DFT results

Crystal	Symmetry	Functional	Calculated band-gap energy [eV]
Ni2FeO4	Fd-3m	r2SCAN+U	0.00
Sr2TeBr2	C2/m	HSE06+D3(BJ)	3.58